First-principles data

Task: estimate the HSE result for orthorhombic Cu4Zr3Si4 in Immm.
Answer: computed E_g 0.0 eV

Q: What does r2SCAN+U give for the (101) facet of orthorhombic NiMg2O3 in Immm (terminated by MgO over NiO)?
A: The surface relaxation Δz of the outer O atoms (relative to the slab center, outward positive) is 0.01 angstrom and the surface relaxation Δz of the outer Mg atoms (relative to the slab center, outward positive) is -0.08 angstrom.